First-principles data

Within r2SCAN+rVV10, Hg$_{2}$TcF$_{5}$ (C2/m, monoclinic) is found to have a mean Bader charge (Hg) of 0.52 e, a mean Bader charge (Tc) of 2.32 e and a mean Bader charge (F) of -0.67 e.
ZrSn$_{2}$Se$_{4}$ (Pbam, orthorhombic) was studied in r2SCAN+rVV10, where its mean Bader charge (Zr) equals 2.04 e, its mean Bader charge (Sn) equals 0.92 e and its mean Bader charge (Se) equals -0.97 e.
Mo$_{2}$RhB$_{2}$ (Immm, orthorhombic) was studied in r2SCAN, where its mean Bader charge (Mo) equals 0.89 e, its mean Bader charge (Rh) equals -0.65 e and its mean Bader charge (B) equals -0.56 e.
CrTi$_{2}$Te$_{6}$ (C2/m, monoclinic) was studied in r2SCAN+rVV10, where its mean Bader charge (Cr) equals 0.97 e, its mean Bader charge (Ti) equals 1.48 e and its mean Bader charge (Te) equals -0.66 e.
Within r2SCAN, Cu$_{3}$Co$_{3}$Te$_{8}$ (R-3m, rhombohedral) is found to have a mean Bader charge (Cu) of 0.19 e, a mean Bader charge (Co) of 0.19 e and a mean Bader charge (Te) of -0.14 e.
Within r2SCAN+U+rVV10, PbMnCl5 (C2/c) is found to have a mean Bader charge (Pb) of 1.37 e, a mean Bader charge (Mn) of 1.60 e and a mean Bader charge (Cl) of -0.59 e.
HfRh$_{4}$Zn$_{2}$Sn (P4/mmm, tetragonal) was studied in r2SCAN, where its mean Bader charge (Hf) equals 1.75 e, its mean Bader charge (Rh) equals -0.81 e, its mean Bader charge (Zn) equals 0.38 e and its mean Bader charge (Sn) equals 0.73 e.
Within r2SCAN+U, magnesium aluminum titanium oxide (Mg30AlTiO32) (P4/mmm) is found to have a mean Bader charge (Mg) of 1.74 e, a mean Bader charge (Al) of 2.58 e, a mean Bader charge (Ti) of 0.93 e and a mean Bader charge (O) of -1.74 e.
Ba$_{2}$RhOF$_{6}$ (Cc, monoclinic) was studied in r2SCAN, where its mean Bader charge (Ba) equals 1.74 e, its mean Bader charge (Rh) equals 1.82 e, its mean Bader charge (O) equals -0.83 e and its mean Bader charge (F) equals -0.74 e.
Within r2SCAN, Cu6Zn3Ga (P21/m) is found to have a mean Bader charge (Cu) of -0.12 e, a mean Bader charge (Zn) of 0.17 e and a mean Bader charge (Ga) of 0.19 e.
Within r2SCAN, Ba$_{2}$Ca$_{3}$Pt$_{2}$ (C2/m, monoclinic) is found to have a mean Bader charge (Ba) of 0.88 e, a mean Bader charge (Ca) of 0.98 e and a mean Bader charge (Pt) of -2.34 e.
alpha-hexacelsian (BaAl$_{2}$Si$_{2}$O$_{8}$) was studied in r2SCAN, where its mean Bader charge (Ba) equals 1.71 e, its mean Bader charge (Al) equals 2.58 e, its mean Bader charge (Si) equals 3.33 e and its mean Bader charge (O) equals -1.69 e.
Within r2SCAN+rVV10, ordered Rb1.5Li0.5CeSe3 (C2/m, no. 12) is found to have a mean Bader charge (Rb) of 0.79 e, a mean Bader charge (Li) of 0.92 e, a mean Bader charge (Ce) of 1.87 e and a mean Bader charge (Se) of -1.17 e.
Within r2SCAN, PrCoGe$_{3}$ (I4mm, tetragonal) is found to have a mean Bader charge (Pr) of 1.55 e, a mean Bader charge (Co) of -0.45 e and a mean Bader charge (Ge) of -0.37 e.
Ca$_{2}$LaAg$_{2}$Al$_{7}$ (R-3m, rhombohedral) was studied in r2SCAN, where its mean Bader charge (Ca) equals 1.27 e, its mean Bader charge (La) equals 1.44 e, its mean Bader charge (Ag) equals -1.32 e and its mean Bader charge (Al) equals -0.19 e.
Within r2SCAN, Zr$_{3}$RuGa$_{3}$ (C2/m, monoclinic) is found to have a mean Bader charge (Zr) of 1.43 e, a mean Bader charge (Ru) of -1.25 e and a mean Bader charge (Ga) of -1.01 e.
Y$_{3}$Ni$_{3}$Si (C2/m, monoclinic) was studied in r2SCAN, where its mean Bader charge (Y) equals 1.54 e, its mean Bader charge (Ni) equals -1.32 e and its mean Bader charge (Si) equals -0.68 e.
Within r2SCAN+U, CsFePuCl6 (C2) is found to have a mean Bader charge (Cs) of 0.91 e, a mean Bader charge (Fe) of 1.38 e, a mean Bader charge (Pu) of 2.07 e and a mean Bader charge (Cl) of -0.73 e.
BaMgGeS$_{4}$ (P2$_{1}$/m, monoclinic) was studied in r2SCAN+rVV10, where its mean Bader charge (Ba) equals 1.54 e, its mean Bader charge (Mg) equals 1.70 e, its mean Bader charge (Ge) equals 1.41 e and its mean Bader charge (S) equals -1.16 e.
Within r2SCAN, CeNiIn (P-62m, hexagonal) is found to have a mean Bader charge (Ce) of 1.29 e, a mean Bader charge (Ni) of -0.96 e and a mean Bader charge (In) of -0.33 e.
Mg$_{6}$Sn$_{2}$Si (Immm, orthorhombic) was studied in r2SCAN, where its mean Bader charge (Mg) equals 1.53 e, its mean Bader charge (Sn) equals -3.02 e and its mean Bader charge (Si) equals -3.14 e.
C$_{22}$H$_{24}$N$_{2}$O$_{8}$ (P-1, triclinic) was studied in r2SCAN+rVV10, where its mean Bader charge (C) equals 0.39 e, its mean Bader charge (H) equals 0.16 e, its mean Bader charge (O) equals -1.25 e and its mean Bader charge (N) equals -1.30 e.
Within r2SCAN, Na$_{2}$Cm$_{2}$Ti$_{3}$O$_{10}$ (I4/mmm, tetragonal) is found to have a mean Bader charge (Na) of 0.89 e, a mean Bader charge (Cm) of 2.16 e, a mean Bader charge (Ti) of 2.31 e and a mean Bader charge (O) of -1.30 e.
Within r2SCAN, CaPd$_{3}$B (Cmcm, orthorhombic) is found to have a mean Bader charge (Ca) of 1.41 e, a mean Bader charge (Pd) of -0.46 e and a mean Bader charge (B) of -0.01 e.